Simulation summary

Task: estimate the DFT-r2SCAN result for Co1 Ni2 Se4 [Cm, no. 8].
Answer: energy above hull 56 meV/atom, cohesive energy 3.77 eV/atom, states at Fermi level 0.43 per eV per atom, unenhanced Sommerfeld coefficient 7.14 mJ/(mol K²) and density 6.95 g/cm³